Calculated properties

MgZr2Rh (space group No. 99) was studied in PBEsol, where its volume of the conventional unit cell (Z = 1) equals 76.62 Å³.

SrPd2Si2 (space group P4/nmm) was studied in MACE-MPA-0 (machine-learned potential), where its volume of the conventional unit cell (Z = 2) equals 188.5 Å³ and its volume per atom equals 18.85 Å³.

NiHgF3 (space group Pm-3m) was studied in AM05+U, where its volume of the conventional unit cell equals 64.02 Å³ and its number of formula units Z equals 1.

SnSi5Ge6 (space group Pmm2) was studied in PBEsol, where its volume of the conventional unit cell equals 267.4 Å³ and its number of formula units Z equals 1.

Sr2Rh4CuSb3 (space group No. 115) was studied in SG4, where its volume of the conventional unit cell equals 203.7 Å³ and its number of atoms in the cell equals 10.

Within PBEsol, CaIr2BP (space group No. 107) is found to have a volume of the conventional unit cell (Z = 2) of 144.4 Å³.

Within r2SCAN, Fe12GaSi3 (space group No. 166) is found to have a volume of the conventional unit cell (hexagonal axes) of 546.2 Å³ and a number of formula units Z of 3.

Co3Ni7 (space group No. 12) was studied in r2SCAN, where its volume of the conventional unit cell (Z = 2) equals 212.0 Å³.

La2C2Se (space group No. 15) was studied in HSE06, where its volume of the conventional unit cell (20 atoms) equals 434.2 Å³.

Within r2SCAN, KNbTe2 (space group P63/mmc) is found to have a volume of the conventional unit cell of 227.0 Å³ and a number of atoms in the cell of 8.

Ba4Ir3O10 (space group No. 64) was studied in r2SCAN, where its volume of the conventional unit cell equals 1016 Å³, its number of atoms in the cell equals 68 and its volume per atom equals 14.94 Å³.

Within rVV10, La3CuO2S3 (space group No. 62) is found to have a volume of the conventional unit cell (36 atoms) of 711.7 Å³.

In3AlN4 (space group No. 156) was studied in PET-OMat-S (machine-learned potential), where its volume of the conventional unit cell equals 117.4 Å³ and its number of formula units Z equals 1.

Within LDA, ReFe2Al (space group F-43m) is found to have a volume of the conventional unit cell of 189.7 Å³ and a number of atoms in the cell of 16.

Within PET-MAD-S 1.6 (machine-learned potential), B2 LuMg (space group No. 221) is found to have a volume of the conventional unit cell of 50.98 Å³, a number of formula units Z of 1 and a volume per atom of 25.49 Å³.

Within PBE, Cs2NiBr6 (space group No. 225) is found to have a volume of the conventional unit cell of 1301 Å³ and a number of formula units Z of 4.